First-principles data

compound & symmetry & system & measured & theory & remark & λ$_{e}$-ph & electronic mean free path at T = 300 K [nm] \\
\hline
Ag & Fm-3m & -1% uniaxial strain along [110] & unstrained Ag (Fm-3m): electron–phonon coupling constant 0.1 (point-contact (transport-like) lambda, free-electron model, point-contact spectroscopy) & DFT (PBEsol) & - & 0.123 & 53.21 \\
LaZnGa & Ima2 & - & - & r2SCAN meta-GGA & - & 0.318 & 6.768 \\
Ni$_{2}$CuMo & Pmm2, no. 25 & - & - & r2SCAN meta-GGA & - & 0.826 & 2.628 \\
Nb2TiC3 & Immm & - & - & r2SCAN meta-GGA & - & 0.670 & 4.787 \\
PdCa$_{2}$Si & Amm2, no. 38 & - & - & r2SCAN meta-GGA & - & 0.526 & 4.331 \\
Ag2Sn & Cmcm & - & - & DFT (PBEsol) & doubtful: it relaxed to a cell whose proportions differ from the given one's by over 8% & 0.587 & 8.249 \\